DFT results

compound  symmetry  system  method  remark  energy of NH3's fragments side by side in r2SCAN [eV]
trigonal Zr2TiC3  P-3m1, no. 164  (10-12) surface plane  r2SCAN  on (10−12), N next to Zr, H to C  -0.52